Computed values

According to MACE-MPA-0 (machine-learned potential), Lu6CN2 (space group #12) has a volume of the conventional unit cell (Z = 2) of 349.4 Å³.